DFT results

Crystal  Symmetry  Case  Theory  Remark  Result
AgMg2GaS4  I-42m  Ga vacancy, in the growth that favours it most  r2SCAN with HSE06 band edges  further charges may be stable  defect formation energy at the valence band maximum (q = -3) 9.17 eV
AgBiGe2Se6  C2/c  -  r2SCAN+rVV10  -  hull distance 61 meV atom⁻¹; cohesive energy 3.26 eV/atom; mass density 5.85 g cm⁻³; formation energy per atom including spin-orbit coupling -0.226 eV/atom
Na2GdYO4  I-4m2  -  DFT (r2SCAN)  -  TN 1.8 K; mean-field ordering temperature 4.2 K; Weiss constant θ -4.4 K; magnon energy bandwidth 0.32 meV; spin-wave velocity along the fastest direction 0.16 km/s
half-Heusler TiRhBi  -  -  DFT (LDA)  -  bulk modulus B 150 GPa
KCaCoH6  F-43m  -  DFT (r2SCAN)  -  mass density 2.452 g cm⁻³; mean NN distance 1.777 angstrom; cell parameter a 7.310 angstrom; ⟨dNN⟩ (K site, 12-fold coordination) 2.600 angstrom
Ce(SH)2Br  P21/m  -  r2SCAN shifted to the HSE06 gap  -  n∞ 1.96; high-frequency dielectric constant 3.83; refractive index at 589 nm 2.00; optical birefringence (λ → ∞) 0.025; optical anisotropy Δn (589 nm) 0.029; Abbe value 35
HoPtAs  P63/mmc  -  DFT (r2SCAN)  -  Tc for a Coulomb pseudopotential of 0.10 with 4f moments neglected 0.14 K; Tc for a Coulomb pseudopotential of 0.16 with 4f moments neglected 0.00 K
MnAgAu2  Fm-3m  -  DFT (r2SCAN)  -  interband part of Im ε(ω) at a photon energy of 3 eV 8.2; interband part of Im ε(ω) at a photon energy of 5 eV 4.4
NaZnP  P4/nmm  -  HSE06 + SOC  -  thermoelectric power of the undoped crystal at 900 K with density-of-states scattering -859 μV/K
ScNi2As2  P4/nmm  -  DFT (r2SCAN)  -  mean Sc Bader volume 11.7 Å3; mean Ni Bader volume 13.1 Å3; mean As Bader volume 18.6 Å3
Ba2CuZn  Amm2  -  DFT (r2SCAN)  -  interband part of Im ε(ω) at a photon energy of 3 eV 5.4; interband part of Im ε(ω) at a photon energy of 5 eV 3.1
DyZnIn  P63/mmc  -  DFT (r2SCAN)  -  optical reflectivity R at 450 nm 44 %; optical reflectivity R at 550 nm 42 %; optical reflectivity R at 633 nm 47 %; optical reflectivity R at 650 nm 50 %